Computed values

Y2AuGa3 (Cm, No. 8)
functional: DFT (r2SCAN)
plasma frequency: 3.37 eV
square root of the mean-square Fermi velocity: 4.38 ×10⁵ m/s
product of resistivity and mean free path: 21.5 ×10⁻¹⁶ Ω m²
ω_p,min: 3.09 eV
highest plasma frequency ω_p in any direction: 3.70 eV
resistivity–mean free path product along the best axis: 18.2 ×10⁻¹⁶ Ω m²

Pd5ZnAs (P4/mmm, No. 123)
functional: DFT (r2SCAN)
plasma frequency: 4.90 eV
square root of the mean-square Fermi velocity: 6.93 ×10⁵ m/s
product of resistivity and mean free path: 15.1 ×10⁻¹⁶ Ω m²
ω_p,min: 4.56 eV
highest plasma frequency ω_p in any direction: 5.50 eV
resistivity–mean free path product along the best axis: 11.6 ×10⁻¹⁶ Ω m²